{"compound": "CeRh₂Sn", "space_group": "Amm2", "method": "r²SCAN", "Drude plasma frequency [eV]": 1.48, "square root of the mean-square Fermi velocity [×10⁵ m/s]": 2.21, "ρ·λ [×10⁻¹⁶ Ω m²]": 55.7, "minimum unscreened plasma frequency [eV]": 1.27, "ωp,max [eV]": 1.67, "ρλ along the most favorable axis [×10⁻¹⁶ Ω m²]": 43.7}
{"compound": "Tl₂PbHfS₄", "space_group": "C2/c", "method": "HSE06", "high-frequency relative permittivity": 8.60, "refractive index": 2.93, "refractive index anisotropy (Δn)": 0.086, "sub-gap reflectivity R": 0.241, "electronic contribution to the polarizability [Å³ per formula unit]": 34.6}
{"compound": "Y₂Co₂NiB₆", "space_group": "Cmmm", "method": "r²SCAN", "zz component of the Ni electric-field-gradient tensor in its principal axis system [×10²¹ V/m²]": 2.96, "(Vxx − Vyy)/Vzz at the Ni site": 0.87, "Ni quadrupolar coupling constant CQ (absolute value) [MHz]": 11.6, "highest NQR transition frequency for Ni [MHz]": 6.48}
{"compound": "CaAu5", "space_group": "F-43m", "method": "HSE12s", "mean atomic volume [Å³/atom]": 20.0}
{"compound": "TiMn₂ Laves phase", "method": "r2SCAN+DMFT at 600 K with a fixed double counting", "minimum of the magnetic-ion character at the VBM and at the CBM (DMFT, 0 if gapless or if the gap is set by a wide band) [%]": 0.00}
{"compound": "Ag₃InP₂O₈", "space_group": "C2/m", "system": "-1.5% biaxial strain in the (001) plane", "method": "r²SCAN", "mean atomic volume [Å³/atom]": 12.6}
{"compound": "RbNaNiAs₂", "space_group": "Cmcm", "method": "HSE06", "net spin moment [μ_B/atom]": 0.00}
{"compound": "(100) CsAlSe₂ surface", "space_group": "C2/c", "system": "10.6 Å film", "method": "HSE06", "surface energy [J/m^2]": 0.18}
{"compound": "Zr₅Fe₄Rh", "space_group": "P4/mmm", "method": "r2SCAN + SOC", "spin magnetization [T]": 0.23}
{"compound": "LiAg3Te2", "space_group": "C2/m", "method": "r²SCAN", "calculated minimum vertical band gap in the presence of SOC [eV]": 0.49}
{"compound": "Y₂MoRu₃", "space_group": "P6₃/mmc", "method": "r2SCAN+rVV10", "compression modulus [GPa]": 173}
{"compound": "Ca₂MnZn₃Ge₄", "space_group": "P-4m2", "method": "r²SCAN", "Drude plasma frequency [eV]": 4.18, "square root of the mean-square Fermi velocity [×10⁵ m/s]": 9.01, "ρ·λ [×10⁻¹⁶ Ω m²]": 29.5, "minimum unscreened plasma frequency [eV]": 0.53, "ωp,max [eV]": 5.10, "ρλ along the most favorable axis [×10⁻¹⁶ Ω m²]": 19.8}
{"compound": "MgNb2Ir3", "space_group": "P4/mmm", "method": "r²SCAN", "Nb 4d partial density of states at the Fermi level per eV per Nb atom": 1.26, "Ir 5d partial density of states at the Fermi level per eV per Ir atom": 0.49}
{"compound": "P6₃/mmc AuSn(10-11)/C2/m HgCdO₂(100) junction", "method": "r2SCAN+rVV10", "shortest interatomic distance across the interface [Å]": 2.00, "interface dipole barrier [eV]": -0.308}
{"compound": "Na2BSO4F3", "space_group": "P-1", "method": "r²SCAN", "band-gap shift per unit pressure [meV/GPa]": 145, "calculated band-gap deformation potential dE_g/d ln V [eV]": -3.92, "calculated volume deformation potential of the minimum direct band gap [eV]": -4.50, "bulk modulus −V(∂P/∂V) [GPa]": 27.1}
{"compound": "(100) CaYAgS₃ surface", "space_group": "P2₁/m", "system": "7.3 Å film", "method": "GGA-PBEsol", "surface energy [J/m^2]": 0.89}
{"compound": "ScIr₃Si₇", "space_group": "R-3c", "method": "r2SCAN + SOC", "remark": "The undoped crystal's own electrons and holes change the coefficient by 10 μV/K or more up to 10²⁰ per cm³ at 300 K, up to 10²⁰ at 600 K and up to 10²⁰ at 900 K, and the second set's often at heavier doping and lower temperature too. Those values, of which some even have their sign reversed, hang on the overlap, and on giving electrons and holes the same relaxation time. HSE06 gives these bands no gap", "intrinsic thermopower at room temperature with a scattering rate proportional to the density of states [μV K⁻¹]": 38, "intrinsic thermopower at 600 K with a scattering rate proportional to the density of states [μV K⁻¹]": 49, "intrinsic thermopower at 900 K with a scattering rate proportional to the density of states [μV K⁻¹]": 54}
{"compound": "BaCa₂PuCl₈", "space_group": "P2/m", "method": "r2SCAN+rVV10", "formation energy relative to the convex hull [meV atom⁻¹]": 95, "cohesive energy (E_coh) [eV/atom]": 4.39, "calculated density [g/cm3]": 3.42, "E_form (SOC) [eV/atom]": -2.624}
{"compound": "W₂NbB₂", "space_group": "P4/mbm", "method": "GGA-PBEsol", "lowest zone-centre optic mode frequency (negative when imaginary) [1/cm]": 97.35, "phonon-limited in-plane resistivity ρab at room temperature [μΩ cm]": 25.09, "300 K lattice-scattering resistivity along c [μΩ cm]": 40.56, "total EPC strength λ": 0.808, "electron mean free path at room temperature [nm]": 3.786}
{"compound": "La6InGe2S14", "space_group": "P3", "method": "r²SCAN", "mean net atomic charge of La from Bader analysis [e]": 1.95, "mean net atomic charge of In from Bader analysis [e]": 1.34, "mean net atomic charge of Ge from Bader analysis [e]": 1.30, "mean net atomic charge of S from Bader analysis [e]": -1.12}
{"compound": "Li₃Bi", "space_group": "P6₃/mmc", "method": "r2SCAN+rVV10", "net spin moment [μ_B/atom]": 0.00}
{"compound": "Be2(BO3)F", "space_group": "R-3c", "system": "electrons", "method": "HSE06 + SOC", "maximum PF/τ at 600 K [×10¹⁰ W/(m K² s)]": 9.4, "maximum PF/τ at 900 K [×10¹⁰ W/(m K² s)]": 17}
{"compound": "CsBa₂Ta₃O₁₀", "space_group": "P4/mmm", "method": "r²SCAN", "electron DOS mass mde [m₀]": 0.86, "effective density of states at the conduction band edge at room temperature [cm⁻³]": 2e+19, "energy distance from the lowest conduction band to the next [eV]": 0.70, "effective hole mass [m₀]": 2.0, "valence-band density-of-states effective mass [m₀]": 3.6, "effective density of states in the valence band at room temperature [cm⁻³]": 1.7e+20}
{"compound": "CaNi₄Sb₁₂", "space_group": "Im-3", "method": "r²SCAN", "imaginary part of the interband dielectric function at 0.5 eV": 98, "imaginary part of the interband dielectric function at 0.75 eV": 52, "imaginary part of the interband dielectric function at 1 eV": 34, "imaginary part of the interband dielectric function at 1.25 eV": 31, "imaginary part of the interband dielectric function at 1.5 eV": 30, "imaginary part of the interband dielectric function at 2 eV": 24}